First-principles data

Within r2SCAN meta-GGA, Zr₃Rh (P4/mmm) is found to have a L* value of 83, a CIE 1976 a* coordinate of -1, a CIE 1976 b* coordinate of 8 and a C* of 8.
CaCoSi₂ (Cmcm) was studied in r2SCAN meta-GGA, where its L* value equals 71, its CIE 1976 a* coordinate equals 6, its CIE 1976 b* coordinate equals 4 and its C* equals 7.
Within r2SCAN meta-GGA, ZrMnAl (Imma) is found to have a L* value of 76, a CIE 1976 a* coordinate of 3, a CIE 1976 b* coordinate of 3 and a C* of 4.
CaRh₆SiSb₃ (P6̄m2) was studied in r2SCAN meta-GGA, where its L* value equals 76, its CIE 1976 a* coordinate equals 0.00, its CIE 1976 b* coordinate equals -3 and its C* equals 3.
Nb₄GeC₂P (P6̄m2) was studied in r2SCAN meta-GGA, where its L* value equals 78, its CIE 1976 a* coordinate equals -1, its CIE 1976 b* coordinate equals 4 and its C* equals 4.
BaSrGaGe (Amm2) was studied in r2SCAN meta-GGA, where its L* value equals 71, its CIE 1976 a* coordinate equals -3, its CIE 1976 b* coordinate equals 1 and its C* equals 3.
Within r2SCAN meta-GGA, Zn₅In (P4/mmm) is found to have a L* value of 93, a CIE 1976 a* coordinate of 0.00, a CIE 1976 b* coordinate of -3 and a C* of 3.
Within r2SCAN meta-GGA, WMnRh2 (P4/mmm) is found to have a L* value of 84, a CIE 1976 a* coordinate of -1, a CIE 1976 b* coordinate of 1 and a C* of 1.
WPt₆Cu (P4/mmm) was studied in r2SCAN meta-GGA, where its L* value equals 87, its CIE 1976 a* coordinate equals -1, its CIE 1976 b* coordinate equals 0.00 and its C* equals 1.
Ca₃La₃Pt₄ (Amm2) was studied in r2SCAN meta-GGA, where its L* value equals 72, its CIE 1976 a* coordinate equals 4, its CIE 1976 b* coordinate equals 5 and its C* equals 6.
Y2ZrInO (P4/mmm) was studied in r2SCAN meta-GGA, where its L* value equals 79, its CIE 1976 a* coordinate equals 2, its CIE 1976 b* coordinate equals 0.00 and its C* equals 2.
Within r2SCAN meta-GGA, La₃InB (Pm3̄m) is found to have a L* value of 78, a CIE 1976 a* coordinate of 3, a CIE 1976 b* coordinate of 2 and a C* of 3.
Within r2SCAN meta-GGA, Mg₃Zr₄ (P6₃/m) is found to have a L* value of 80, a CIE 1976 a* coordinate of 0.00, a CIE 1976 b* coordinate of -3 and a C* of 3.
Within r2SCAN meta-GGA, La₂RuIn₃ (P6₃/mmc) is found to have a L* value of 80, a CIE 1976 a* coordinate of -2, a CIE 1976 b* coordinate of 1 and a C* of 2.
Within r2SCAN meta-GGA, YScHf2N4 (Imma) is found to have a L* value of 87, a CIE 1976 a* coordinate of -2, a CIE 1976 b* coordinate of 97 and a C* of 97.
BaPdAl₄ (Cmcm) was studied in r2SCAN meta-GGA, where its L* value equals 83, its CIE 1976 a* coordinate equals 0.00, its CIE 1976 b* coordinate equals 1 and its C* equals 1.